| crystal | symmetry | functional | result |
|---|---|---|---|
| PdCu$_{2}$Ag | P4/mmm | HSE12s | unit cell volume 56.98 Å³; number of formula units Z 1 |
| CuV$_{2}$O$_{6}$ | P$\bar{1}$ | r2SCANh | unit cell volume (9 atoms) 110.3 Å³ |
| CaCu$_{4}$Al | Cmmm | DFT (r2SCAN) | conventional cell volume (Z = 2) 184.4 Å³ |
| LuCu$_{2}$Li | Fm$\bar{3}$m | PET-OMAD-S (machine-learned potential) | volume of the conventional unit cell (16 atoms) 261.0 Å³ |
| Ti$_{3}$Mo$_{2}$Zr$_{3}$C$_{8}$ | P3m1 | DFT (r2SCAN) | unit-cell volume 227.6 Å³; number of atoms in the cell 16 |
| W3ZrTi2N6 | P4/mmm | DFT (r2SCAN) | conventional cell volume (Z = 1) 122.7 Å³ |
| Si$_{7}$Ge | P$\bar{4}$3m | DFT-PBEsol | volume of the unit cell 162.6 Å³; number of formula units Z 1 |
| Hg$_{4}$S$_{2}$SeTe | I$\bar{4}$ | DFT-PBEsol | volume of the conventional unit cell 452.8 Å³; number of formula units Z 2 |
| YZnRhGe$_{2}$ | I$\bar{4}$m2 | SevenNet-0 (machine-learned potential) | unit cell volume 181.7 Å³; number of atoms in the cell 10 |
| Fe4GaAl3 | P4/mmm | DFT (r2SCAN) | unit cell volume (8 atoms) 102.4 Å³ |
| ordered PbGe$_{0.5}$Si$_{0.5}$ | R3m | DFT-PBEsol | volume of the conventional unit cell (hexagonal axes) 730.6 Å³; number of atoms in the cell 24 |
| K$_{2}$Bi$_{8}$S$_{13}$ | C2/m | r2SCAN+rVV10 | conventional cell volume (46 atoms) 1230 Å³ |
| C$_{7}$H$_{6}$N$_{4}$S | P$\bar{1}$ | r2SCAN+rVV10 | unit cell volume (36 atoms) 377.6 Å³ |
| Mg2Ti3C2O3 | R-3m | DFT (r2SCAN) | conventional cell volume (hexagonal axes) 294.6 Å³; number of atoms in the cell 30 |
| RbIBr$_{2}$ | P6$_{3}$/mmc | WC | cell volume (8 atoms) 433.2 Å³ |
| ordered Sn$_{0.125}$Si$_{0.875}$ | R3 | MS2 | unit cell volume (hexagonal axes) 466.2 Å³; number of atoms in the cell 24 |
| V2CSb | P63/mmc | rev-vdW-DF2 | cell volume V 108.4 Å³; number of formula units Z 2 |
| Cd$_{2}$Pb$_{2}$ZnSe$_{5}$ | R3m | PET-MAD-S 1.6 (machine-learned potential) | volume of the conventional unit cell (hexagonal axes, 30 atoms) 928.8 Å³; volume per atom 30.96 Å³ |
| ZrNi$_{3}$ | P6$_{3}$/mmc | DFT (r2SCAN) | volume of the unit cell 205.0 Å³; number of atoms in the cell 16; volume per atom 12.81 Å³ |
| Sn2Se3Te | P-6m2 | rev-vdW-DF2 | unit cell volume (12 atoms) 318.2 Å³; volume per atom 26.52 Å³ |
| perovskite-type EuRh$_{3}$B | - | DFT (r2SCAN) | unit cell volume 75.00 Å³; number of atoms in the cell 5 |
| Cs$_{2}$Ba$_{8}$Pt$_{3}$Au$_{7}$ | Amm2 | DFT-PBE | conventional cell volume (40 atoms) 1384 Å³ |
| C$_{6}$H$_{12}$N$_{2}$O$_{8}$ | P$\bar{1}$ | rVV10 | unit cell volume 246.3 Å³; number of formula units Z 1; volume per atom 8.796 Å³ |
| CaPdGe | P6$_{3}$/mmc | DFT-PBEsol | volume of the unit cell 120.7 Å³; number of atoms in the cell 6 |
| La$_{2}$O$_{2}$(SO$_{4}$) | C2/c | DFT-PBE | unit cell volume 506.2 Å³; number of formula units Z 4; volume per atom 14.06 Å³ |
| MgCdZnS$_{3}$ | R3m | DFT (r2SCAN) | unit cell volume (hexagonal axes) 405.1 Å³; number of atoms in the cell 18 |
| TlMgInCl$_{6}$ | P312 | DFT (r2SCAN) | cell volume V 263.8 Å³; number of atoms in the cell 9; volume per atom 29.31 Å³ |
| Sc$_{3}$Co | P6$_{3}$/mmc | DFT (r2SCAN) | unit cell volume 154.0 Å³; number of atoms in the cell 8 |
| Ga$_{2}$AlAs$_{2}$Sb | Cm | DFT-PBE | conventional cell volume 307.5 Å³; number of atoms in the cell 12 |
| HfWN$_{2}$ | P$\bar{6}$ | PET-OMat-S (machine-learned potential) | volume of the conventional unit cell 140.3 Å³; number of formula units Z 3 |
| InAlTe3 | Cc | HSEsol | cell volume V 665.2 Å³; number of formula units Z 4 |
| AlTaO$_{4}$ | C2/m | DFT-PBEsol | conventional cell volume 283.3 Å³; number of formula units Z 4 |